Computed values

r2SCAN run on (30-32) hexagonal Zr3Cu3Sn3H2 surface (space group #189) finished: adsorption energy of whole CH4 in r2SCAN = -0.31 eV